First-principles data

ZnLa2O4 (space group #62) by r²SCAN -> bulk modulus at 0 K 92 GPa, bulk modulus at room temperature 93 GPa, C_p(300 K) 149.1 J/(mol K), heat capacity per unit mass at room temperature 0.365 J/g·K
wurtz-stannite CdAg2SiS4 by r²SCAN -> bulk modulus at 0 K 59 GPa, bulk modulus at room temperature 58 GPa, C_p(300 K) 180.0 J/(mol K), heat capacity per unit mass at room temperature 0.371 J/g·K